Computed values

Crystal	Space group	Case	Functional	Remark	Formation energy with Fermi level in mid gap [eV]
PbUO4	Pbcm	O vacancy, site 8e at 0.3 0.09 0.58, in the growth that favours it most	r2SCAN with HSE06 band edges	further charges may be stable	0.68
Be2 Cd1 Se3	Fdd2, #43	Fe-on-Cd substitution, at the allowed chemical potentials that minimize its formation energy	r2SCAN with HSE06 band edges	-	0.21
GaAl3N4	Pm	N on Ga's site, in the growth that favours it most	r2SCAN with HSE06 band edges	-	9.15
Sc2S3	Fddd	Cl on S's site, site 16e at 0.37 0.12 0.12, in the growth that favours it most	r2SCAN with HSE06 band edges	further charges may be stable	-0.49
Cu1 S7 Si1 Y3	P63, #173	Cu-on-Y antisite defect, at the allowed chemical potentials that minimize its formation energy	r2SCAN with HSE06 band edges	-	1.22
La5 Li5 N12 Si4	P-4b2, #117	La-site vacancy, Wyckoff 2d, x = 0, y = 0.5, z = 0.5, most favourable chemical potentials for this defect	r2SCAN with HSE06 band edges	-	4.16
As1 Ga1	-	interstitial Mn, at the allowed chemical potentials that minimize its formation energy	r2SCAN with HSE06 band edges	further charges may be stable	1.92
Ca1 Ge1 Mg1	Pnma, #62	Mg-on-Ca antisite defect, at the allowed chemical potentials that minimize its formation energy	r2SCAN with HSE06 band edges	-	0.31
Al2 O3	Pna21, #33	Mg-on-Al substitution, at (0.18, 0.66, 0.01) on Wyckoff site 4a, growth optimized to form this defect	r2SCAN with HSE06 band edges	further charges may be stable	-0.13
Li2O	Fm-3m	V on Li's site, in the growth that favours it most	r2SCAN with HSE06 band edges	-	2.34
Ca2 O8 Zr3	C2/m, #12	Ce-on-Ca substitution, at the allowed chemical potentials that minimize its formation energy	r2SCAN with HSE06 band edges	further charges may be stable	-1.82
Zn2Sn2As3N	C2	Ni on Sn's site, in equilibrium with the phases into which the crystal would decompose	r2SCAN with HSE06 band edges	-	2.46
Bi1 Sb1 Te3	R3m, #160	Te-on-Sb antisite defect, at the allowed chemical potentials that minimize its formation energy	r2SCAN+rVV10 with HSE06 band edges	-	0.62
stannite CuZn2InS4	-	In-site vacancy, at the allowed chemical potentials that minimize its formation energy	r2SCAN with HSE06 band edges	-	1.91
O8 Sr6 Zr1	Fm-3m, #225	O-site vacancy, lattice site 24e (0.21, 0, 0), growth environment where the defect forms most readily	r2SCAN with HSE06 band edges	further charges may be stable	-0.76
Br2 La1 S2 Sb1	P21/c, #14	S-on-Br antisite defect, lattice site 4e (0.42, 0.12, 0.37), growth environment where the defect forms most readily	r2SCAN+rVV10 with HSE06 band edges	-	0.53